## Cd5 Mg1 Te6 (#21)
r²SCAN results
cell volume V (Z = 2): 839.9 Å³
volume per atom: 35.00 Å³

## Li1 Na1 Te1 (#62)
vdW-DF-cx results
cell volume: 294.8 Å³
number of atoms in the cell: 12

## Hg1 Sn2 Te4 Zn1 (#12)
PET-OMat-S (machine-learned potential) results
unit cell volume: 471.3 Å³
number of atoms in the cell: 16

## NaSeO4 (P-1)
MACE-MPA-0 (machine-learned potential) results
unit cell volume (12 atoms): 181.9 Å³
volume per atom: 15.16 Å³